{"compound": "LaZnAl", "space_group": "C2/m", "method": "r2SCAN", "volume of the unit cell [Å³]": 277.0, "number of atoms in the cell": 12}
{"compound": "gamma-Ca₂SiO₄", "method": "PBEsol", "volume of the unit cell (Z = 4) [Å³]": 380.1}
{"compound": "ScSb₃Te₆", "space_group": "P2₁/m", "method": "r2SCAN+rVV10", "volume of the unit cell (20 atoms) [Å³]": 647.6}
{"compound": "Fe₄MnGa₅", "space_group": "P4/mmm", "method": "PBEsol", "volume of the unit cell [Å³]": 119.9, "number of atoms in the cell": 10, "volume per atom [Å³]": 11.99}
{"compound": "CaCuSnS₂", "space_group": "Pm", "method": "r2SCAN", "volume of the unit cell [Å³]": 1717, "number of formula units Z": 16}
{"compound": "Cu₃In₂Sn", "space_group": "Amm2", "method": "PBEsol", "volume of the unit cell [Å³]": 211.6, "number of atoms in the cell": 12}
{"compound": "V₂CoNi₂Si₄", "space_group": "P3m1", "method": "r2SCAN", "volume of the unit cell [Å³]": 120.0, "number of formula units Z": 1, "volume per atom [Å³]": 13.33}
{"compound": "MnP-type NiSi", "space_group": "Pnma", "method": "PBEsol", "volume of the unit cell [Å³]": 94.40, "number of atoms in the cell": 8}
{"compound": "Fe5CoPd3Pt", "space_group": "Pmm2", "method": "MACE-MPA-0 (machine-learned potential)", "volume of the unit cell (10 atoms) [Å³]": 135.7}
{"compound": "Ti4MoCo5", "space_group": "P4/mmm", "method": "PBEsol", "volume of the unit cell [Å³]": 125.7, "number of formula units Z": 1}
{"compound": "Gd₂MnCoPb₂", "space_group": "P4̄m2", "method": "PBEsol", "volume of the unit cell [Å³]": 135.8, "number of formula units Z": 1, "volume per atom [Å³]": 22.63}
{"compound": "InGaPAs", "space_group": "P3m1", "method": "optB88-vdW", "volume of the unit cell [Å³]": 305.9, "number of atoms in the cell": 12}
{"compound": "CdMg2O3", "space_group": "P-3m1", "method": "LDA", "volume of the unit cell (Z = 1) [Å³]": 61.05}
{"compound": "La₂Cu₃Ge", "space_group": "Pmm2", "method": "PBEsol", "volume of the unit cell (Z = 1) [Å³]": 124.5}
{"compound": "SrFe₂PAs", "space_group": "I4mm", "method": "r2SCAN", "volume of the unit cell [Å³]": 171.4, "number of atoms in the cell": 10, "volume per atom [Å³]": 17.14}
{"compound": "WTi₃S₃Se₅", "space_group": "Pm", "method": "PBE+D3(BJ)", "volume of the unit cell (12 atoms) [Å³]": 236.0, "volume per atom [Å³]": 19.67}
{"compound": "LaMo2SiGeC", "space_group": "P4mm", "method": "HISS", "volume of the unit cell [Å³]": 97.93, "number of formula units Z": 1}
{"compound": "SnGe₂", "space_group": "C222₁", "method": "GFN1-xTB (tight binding)", "remark": "doubtful: it relaxed to a cell whose proportions differ from the given one's by over 8%", "volume of the unit cell [Å³]": 520.8, "number of formula units Z": 8}
{"compound": "BaMg3Hg2", "space_group": "C2/m", "method": "r2SCAN", "volume of the unit cell [Å³]": 982.8, "number of atoms in the cell": 36, "volume per atom [Å³]": 27.30}
{"compound": "Zr2Sn2PtSe10", "space_group": "P3m1", "method": "r2SCAN+rVV10", "volume of the unit cell [Å³]": 376.2, "number of formula units Z": 1}
{"compound": "Ti₂CoIn", "space_group": "P4/mmm", "method": "r2SCAN", "volume of the unit cell (4 atoms) [Å³]": 65.64}
{"compound": "FrYSe₂", "space_group": "R3̄m", "method": "HSE06", "volume of the unit cell (hexagonal axes) [Å³]": 399.0, "number of atoms in the cell": 12}
{"compound": "Sc₃Fe₈Al", "space_group": "P3m1", "method": "r2SCAN", "volume of the unit cell [Å³]": 170.0, "number of atoms in the cell": 12}
{"compound": "Cu3O2F2", "space_group": "P21/c", "method": "r2SCAN", "volume of the unit cell (Z = 2) [Å³]": 159.6}
{"compound": "SrLaAgSe₃", "space_group": "P2₁/m", "method": "r2SCAN", "volume of the unit cell (Z = 2) [Å³]": 339.3}
{"compound": "CsHfTe3", "space_group": "P63/mmc", "method": "r2SCAN", "volume of the unit cell [Å³]": 378.9, "number of formula units Z": 2, "volume per atom [Å³]": 37.89}
{"compound": "SnZrSe₂Te₂", "space_group": "C2/m", "method": "rVV10", "volume of the unit cell [Å³]": 361.4, "number of formula units Z": 2}
{"compound": "Nb₂VMoCr₈", "space_group": "P4̄m2", "method": "r2SCAN", "volume of the unit cell [Å³]": 157.5, "number of atoms in the cell": 12, "volume per atom [Å³]": 13.13}
{"compound": "Sr2CaNBi", "space_group": "P4/mmm", "method": "r2SCAN", "volume of the unit cell [Å³]": 134.7, "number of atoms in the cell": 5, "volume per atom [Å³]": 26.94}
{"compound": "ZrTe2", "space_group": "P63mc", "method": "LDA", "volume of the unit cell [Å³]": 170.0, "number of formula units Z": 2, "volume per atom [Å³]": 28.34}
{"compound": "In₂Al₂PAs₃", "space_group": "P3m1", "method": "PET-OMAD-S (machine-learned potential)", "volume of the unit cell [Å³]": 198.3, "number of formula units Z": 1, "volume per atom [Å³]": 24.79}
{"compound": "CdCrTe2", "space_group": "R3m", "method": "PBEsol", "volume of the unit cell (hexagonal axes) [Å³]": 377.3, "number of atoms in the cell": 12}